crystal	symmetry	theory	remark	result
intermetallic FeCu2Al4	R-3m	SevenNet-0 (machine-learned potential)	-	unit cell volume (hexagonal axes, 21 atoms) 290.9 Å³; volume per atom 13.85 Å³
WMoSe2S2	P-6m2	r2SCAN+D4	-	unit cell volume (6 atoms) 116.7 Å³; volume per atom 19.45 Å³
Ge2Bi2Se5	Cm	DFT (PBEsol)	-	unit cell volume 482.6 Å³; number of formula units Z 2
intermetallic FeMnPt4Ni4	P4mm	PET-OMat-S (machine-learned potential)	not the ground state	unit cell volume 129.0 Å³; number of atoms in the cell 10
copper beryllium gallium selenide CuBe2GaSe4	I-4	r2SCAN meta-GGA	-	unit cell volume 309.1 Å³; number of formula units Z 2
PbSnSeTe	P4/mmm	DFT-LDA	-	unit cell volume 116.2 Å³; number of formula units Z 1; volume per atom 29.05 Å³
intermetallic Mg8RhIn5	I-4	r2SCAN meta-GGA	-	unit cell volume (Z = 2) 637.8 Å³
intermetallic MnInAl	Pmmm	r2SCAN meta-GGA	-	unit cell volume (Z = 2) 117.5 Å³
Pd4Fe7PtCo4Ni4	I4mm	PET-OMat-S (machine-learned potential)	-	unit cell volume 498.8 Å³; number of atoms in the cell 40; volume per atom 12.47 Å³
InPS3	Immm	rSCAN	-	unit cell volume (20 atoms) 494.7 Å³; volume per atom 24.73 Å³
Pb3SiO8	R-3	r2SCAN meta-GGA	-	unit cell volume (hexagonal axes, 36 atoms) 405.7 Å³
BaMgGa	P-62m	r2SCAN meta-GGA	-	unit cell volume 273.8 Å³; number of atoms in the cell 9; volume per atom 30.42 Å³
intermetallic BaIn2	P6/mmm	GAM	doubtful: it relaxed to a cell whose proportions differ from the given one's by over 8%	unit cell volume (3 atoms) 105.2 Å³
lead tin telluride Pb7SnTe8	P-1	r2SCAN+rVV10	-	unit cell volume 541.9 Å³; number of atoms in the cell 16
intermetallic Ru2ZrSn	Fm-3m	r2SCAN meta-GGA	-	unit cell volume (Z = 4) 266.4 Å³; volume per atom 16.65 Å³
Cs2In2Br3F3	R3m	PET-MAD-S 1.6 (machine-learned potential)	-	unit cell volume (hexagonal axes, Z = 3) 861.1 Å³
BaPbLuTaO6	R3	r2SCAN meta-GGA	-	unit cell volume (hexagonal axes) 440.1 Å³; number of atoms in the cell 30
NbS3-HP	P21/m	r2SCAN+rVV10	-	unit cell volume (Z = 6) 452.6 Å³
Na2Li2PbO4	Cmcm	r2SCAN meta-GGA	-	unit cell volume (Z = 4) 472.7 Å³
MgZn2Hg2Se2Te3	P1	PET-MAD-S 1.6+D3(BJ) (machine-learned potential)	-	unit cell volume 584.5 Å³; number of formula units Z 2
In3Al2P4Sb	R3m	DFT (PBEsol)	-	unit cell volume (hexagonal axes) 752.6 Å³; number of formula units Z 3
SrAlSiH	P3m1	SCAN	-	unit cell volume 76.15 Å³; number of atoms in the cell 4; volume per atom 19.04 Å³
cesium zinc fluoride Cs2ZnF5	P4/mmm	r2SCAN+SOC	-	unit cell volume (8 atoms) 170.7 Å³
Li3N	P6/mmm	PET-OMATPES (a learned potential that was trained on r2SCAN), at its own relaxed structure and not DFT's	-	unit cell volume 43.60 Å³; number of atoms in the cell 4